First-principles data

BaAcAl4H (P3m1) | r2SCAN | cell volume V 177.6 Å³ | number of atoms in the cell 7
In3Ga2AlN6 (Cm) | SevenNet-0 (machine-learned potential) | cell volume V 327.0 Å³ | number of formula units Z 2 | volume per atom 13.63 Å³